| crystal | symmetry | case | theory | remark | top optical phonon [cm⁻¹] |
|---|---|---|---|---|---|
| ScAgCuAl | F-43m | - | PET-OMat-S (machine-learned potential) | without LO-TO splitting | 245 |
| Rb2V4O9 | P42/m | - | r²SCAN+U | without LO-TO splitting | 1026 |
| cubic antiperovskite Ca3GeO | Pm-3m | -0.75% uniaxial strain along [001] | PET-OMat-S (machine-learned potential) | without LO-TO splitting | 341 |
| C2H14CuF8N2O4V2 | P-1, triclinic | - | r²SCAN+U+rVV10 | without LO-TO splitting | 3445 |